[SCAN+rVV10] La2NiPtSi2 (Pc): unit cell volume (Z = 2) = 250.6 Å³
[PBEsol] RuZr2N3 (P-3m1): volume of the unit cell = 65.26 Å³, number of atoms in the cell = 6
[r2SCAN+SOC] Nb3Cu2 (I4/mmm): unit cell volume = 156.5 Å³, number of formula units Z = 2, volume per atom = 15.65 Å³
[PBEsol] cubic CsPbF3 (Pm-3m): conventional cell volume (5 atoms) = 110.9 Å³
[r²SCAN] Pd5Ag2Si3 (Cmcm): unit-cell volume = 636.4 Å³, number of atoms in the cell = 40, volume per atom = 15.91 Å³
[r²SCAN] Tb5SiSe4 (I4/m): unit cell volume (20 atoms) = 486.8 Å³
[Stillinger-Weber (force field)] CdHg3STe3 (Pmm2): unit cell volume = 250.6 Å³, number of atoms in the cell = 8
[r2SCAN+rVV10] Nb4Mo3Pd (Im-3m): conventional cell volume (16 atoms) = 263.5 Å³
[r2SCAN+rVV10] YSe2Cl2 (C2/m): volume of the unit cell = 596.8 Å³, number of atoms in the cell = 20
[HSEsol] SbF3 (Ama2): unit cell volume = 262.1 Å³, number of formula units Z = 4
[r2SCAN+U+rVV10] AuScO2 (P63/mmc): unit cell volume (Z = 2) = 109.1 Å³
[PET-OMAD-S (machine-learned potential)] Hf4Sn2SiGeO16 (P-4m2): unit cell volume = 288.6 Å³, number of formula units Z = 1
[r2SCAN+rVV10] Zn2AuAlS4 (I-42m): unit-cell volume (16 atoms) = 319.2 Å³
[r²SCAN] SrPbTi2O6 (P4/mmm): cell volume V (Z = 1) = 120.6 Å³
[PET-MAD-S 1.6 (machine-learned potential)] Li2MgPb (Fm-3m): unit cell volume (16 atoms) = 309.5 Å³
[r²SCAN] Sr5AgAu (P21/m): unit cell volume = 582.8 Å³, number of atoms in the cell = 14
[PBEsol] Au5Cu (Amm2): unit cell volume (12 atoms) = 194.7 Å³
[r2SCAN+rVV10] CuCF6 (P21): unit cell volume (16 atoms) = 194.9 Å³
[r2SCAN+rVV10] Au2ReBr6 (P-1): unit-cell volume = 254.3 Å³, number of atoms in the cell = 9
[r²SCAN] B27-titanium monoboride: volume of the unit cell (8 atoms) = 84.72 Å³
[r2SCAN+rVV10] Na2SiAs2 (Ibam): conventional cell volume (Z = 4) = 469.6 Å³, volume per atom = 23.48 Å³
[r²SCAN] SnSi2O6 (C222): cell volume = 291.0 Å³, number of atoms in the cell = 18, volume per atom = 16.17 Å³
[HSE06] HfAuAl (Amm2): conventional cell volume = 108.5 Å³, number of atoms in the cell = 6
[r²SCAN] ScBiSe3 (P21/m): unit cell volume (10 atoms) = 282.9 Å³, volume per atom = 28.29 Å³